Fe2CoP (I-4, No. 82) by r2SCAN -> average QTAIM atomic volume of Fe 10.3 Å^3, average QTAIM atomic volume of Co 10.7 Å^3, average QTAIM atomic volume of P 13.5 Å^3
YRu2GeSi (I4mm), +3% biaxial strain in the (001) plane by r2SCAN -> cell length a 4.324 Å, c 9.456 Å, ρ 7.360 g/cm^3, average nearest-neighbor distance 2.556 Å, distance from silicon to the closest atom in its first coordination shell 2.382 Å, maximum first-shell Si–neighbour separation r_max 2.554 Å
CoAlGe (Pnma, No. 62) by r2SCAN -> B0 136 GPa
BiB2O4F (P32, No. 145), hole-type charge carriers by HSE06 with spin–orbit coupling -> Seebeck coefficient α for a doping density of 1e+18/cm³ at 600 K 831 μV/K, Seebeck coefficient α for a doping density of 1e+19/cm³ at 600 K 633 μV/K, Seebeck coefficient α for a doping density of 1e+20/cm³ at 600 K 434 μV/K, Seebeck coefficient α for a doping density of 1e+21/cm³ at 600 K 236 μV/K
Ag2MnSnS4 (I-42m, No. 121) by r2SCAN -> convex hull distance ΔE_hull 13 meV/atom, cohesive energy (E_coh) 3.53 eV/atom, ρ 4.56 g/cm^3, formation energy with SOC -0.517 eV/atom [lab value: Ag2MnSnS4 (orthorhombic): density 4.55 g/cm³ (calculated from X-ray cell)]
wurtzite-stannite Cu2CdSiS4 by HSE06 -> computed fundamental gap including spin–orbit effects 2.34 eV [lab value: band gap 2.45 eV (orthorhombic)]
NiTi3S6 (P-31c, No. 163) by r2SCAN -> Curie transition temperature 190 K, mean-field estimate of the ordering temperature 244 K, Weiss temperature -167 K, energy width of the spin-wave spectrum 263 meV
silver metaphosphate (P21/c, No. 14) by r2SCAN -> pressure derivative of the band gap -21.9 meV/GPa, computed volumetric deformation potential of the energy gap 1.04 eV, computed dE_g^dir/d ln V 0.79 eV, B 47.7 GPa
FrRb2TaTe4 (I-42m, No. 121) by LAK -> me* 0.77 m_e
K2ZnZr2F12·6H2O (P21/c, No. 14) by r2SCAN -> electric field gradient Vzz at K 1.18 ×10²¹ V/m², η of the EFG at K 0.59, magnitude of the K quadrupole coupling constant 1.73 MHz, highest zero-field quadrupole resonance frequency of the K nuclei 0.911 MHz, electric field gradient Vzz at Zn -1.76 ×10²¹ V/m², η of the EFG at Zn 0.98
AuNbS3 (Cmcm, No. 63) by r2SCAN -> G 44.7 GPa, Young's modulus (Y) 116 GPa, Poisson's ratio ν 0.30, ρ 6.86 g/cm^3, B 92.6 GPa, universal anisotropy index A^U 2.0
CaMnSiO4(OH) (P212121) by r²SCAN+U -> formation energy per atom -2.63 eV/atom
La3Pd3Bi4 (I-43d) by r²SCAN+rVV10 (remark: metallic, and in good metals electrons carry most of the heat) -> B/G 3.37, longitudinal elastic wave velocity (vl) 3.26 km/s, speed of sound (transverse waves) 1.50 km/s, average acoustic velocity 1.69 km/s, TD 170 K, theoretical minimum κL 0.40 W m⁻¹ K⁻¹
Sr3Ta4O12F2 (R-3m) by r2SCAN -> Raman shift of the strongest line 517 cm^-1, Raman peak area percent (strongest line) 34, absolute Raman scattering efficiency of the strongest line 78 ×10⁻⁹ per cm per sr, total Raman scattering efficiency 230 ×10⁻⁹ per cm per sr, Tr(ε∞)/3 4.17
L12 TaCo3 by r2SCAN -> ρ 12.54 g/cm^3, DOS at EF 0.67 per eV per atom [lab value: density 12.25 g/cm³ (α, Cu3Au type, X-ray density, metastable phase, X-ray diffraction)]
C6H6BrCuNO4 (P21/c, No. 14) by r²SCAN+rVV10 -> electric field gradient Vzz at N 4.80 ×10²¹ V/m², η of the EFG at N 0.42, magnitude of the N quadrupole coupling constant 2.37 MHz, highest zero-field quadrupole resonance frequency of the N nuclei 2.03 MHz, electric field gradient Vzz at Cu -14.8 ×10²¹ V/m², η of the EFG at Cu 0.21
SnMg5Se4Te2 (P3m1) by WC -> formation energy per atom -0.92 eV/atom
Ca5Ag2Sb (I4/mcm, No. 140) by r2SCAN -> stiffness matrix element C11 62.1 GPa, stiffness matrix element C12 20.4 GPa, stiffness matrix element C13 27.0 GPa, stiffness matrix element C33 40.5 GPa, stiffness matrix element C44 22.9 GPa, stiffness matrix element C66 18.6 GPa
Mg2Pb3S5 (R-3m, No. 166) by HSE06 -> computed minimum direct band gap 1.385 eV, hole effective mass mh* harmonically averaged over directions 0.244 m_e
TlCrH2Cl8 (P-1) by HSE06 -> computed minimum direct band gap 3.28 eV, computed fundamental gap including spin–orbit effects 3.29 eV
Mg3Ag6In (P21/m, No. 11) by r2SCAN -> ρ 7.65 g/cm^3, ΔE vs. competing phases 15 meV/atom, cohesive energy (E_coh) 2.62 eV/atom, DOS at EF 0.24 per eV per atom
HfTiZnN(150) surface (Cmcm, No. 63) by r2SCAN -> work function φ 3.67 eV
Bi3ScS6 (P21/m) by r²SCAN with spin–orbit coupling (remark: The undoped crystal's own electrons and holes change the coefficient by 10 μV/K or more up to 10¹⁹ per cm³ at 900 K, and the second set's often at heavier doping and lower temperature too. Those values hang on the gap, and on giving electrons and holes the same relaxation time. r2SCAN usually makes a gap too narrow. HSE06 gives these bands a gap of 1.07 eV) -> Seebeck coefficient along the most conductive principal axis at 600 K without doping -449 μV/K, Seebeck coefficient along the most conductive principal axis at 900 K without doping -337 μV/K, Seebeck coefficient S of the undoped material at 600 K along the axis of second-highest conductivity 75 μV/K, Seebeck coefficient S of the undoped material at 900 K along the axis of second-highest conductivity 75 μV/K, 600 K undoped thermopower along the axis of third-highest σ 115 μV/K, 900 K undoped thermopower along the axis of third-highest σ 92 μV/K
Fe8GaGe2 (Immm) by PET-OMat-S (machine-learned potential) (remark: doubtful: it relaxed to a cell whose proportions differ from the given one's by over 8%) -> cell volume per atom 12.7 Å³/atom
AcTa2O6 (P4/mmm, No. 123) by r²SCAN, from the optical spectrum -> ωp,intra 3.11 eV
Ga3TiO6 (C2/m, No. 12) by r²SCAN+U -> formation energy per atom -2.42 eV/atom
InBF4 (Pnma) by r2SCAN -> a-axis hole mass mh,a 5.2 m_e, mh* along b 8.7 m_e, hole effective mass along [001] 17 m_e
RbCuIrCl6 (C2, No. 5) by r²SCAN+rVV10 -> me* 20.00 m_e
Ag2ZnGa2 (Cmc21, No. 36) by r2SCAN -> distance between the nearest zinc and gallium atoms 2.62 Å, distance between the nearest silver and gallium atoms 2.65 Å
CoPS (Pmn21), (010) surface, 17.5 Å film by mBEEF -> computed electronic band gap 0.00 eV [lab value: bulk CoPS (pyrite-type derivative, tetragonal): band gap 0.4 eV (298 K)]
TiZr2MoN4 (P3m1, No. 156) by PBEsol -> cell volume per atom 10.9 Å³/atom
Ti5Nb2Au (I4/mmm, No. 139) by r2SCAN -> N(EF) including spin-orbit coupling 1.10 per eV per atom